Computed values

compound  space group  theory  result
TaMoIr$_{3}$Co$_{3}$  Amm2  MACE-MPA-0 (machine-learned potential)  volume of the conventional unit cell (Z = 2) 216.3 Å³; volume per atom 13.52 Å³
YPd$_{3}$Ga$_{2}$  P6$_{3}$/mmc  r2SCAN  volume of the conventional unit cell (12 atoms) 205.2 Å³
Ta$_{3}$Ru$_{2}$Al  P4/mmm  MACE-MPA-0 (machine-learned potential)  volume of the conventional unit cell 98.39 Å³; number of formula units Z 1; volume per atom 16.40 Å³
Na3LiNb4O12  C2  PET-MAD-S 1.6 (machine-learned potential)  volume of the conventional unit cell 535.4 Å³; number of atoms in the cell 40; volume per atom 13.39 Å³
Sr$_{2}$MgReO$_{6}$  C2/m  r2SCAN  volume of the conventional unit cell (20 atoms) 244.6 Å³; volume per atom 12.23 Å³
RaSr$_{2}$RhO$_{5}$  Immm  r2SCAN  volume of the conventional unit cell 277.8 Å³; number of atoms in the cell 18
HfTi$_{2}$VO$_{8}$  Cm  SevenNet-0 (machine-learned potential)  volume of the conventional unit cell 309.4 Å³; number of atoms in the cell 24
K3Ag3Sb2  R-3m  SevenNet-0+D3(BJ) (machine-learned potential)  volume of the conventional unit cell (hexagonal axes, Z = 3) 707.2 Å³; volume per atom 29.47 Å³
YTaO$_{4}$  Pmn2$_{1}$  PBE  volume of the conventional unit cell (12 atoms) 264.3 Å³
rhombohedral HgTiO$_{3}$  R3c  r2SCAN  volume of the conventional unit cell (hexagonal axes, 30 atoms) 345.9 Å³; volume per atom 11.53 Å³
ZrTe$_{5}$  Cmcm  r2SCAN+D4  volume of the conventional unit cell 825.1 Å³; number of atoms in the cell 24
Mo$_{3}$IrN  Pm-3m  r2SCAN-L  volume of the conventional unit cell (5 atoms) 68.13 Å³; volume per atom 13.63 Å³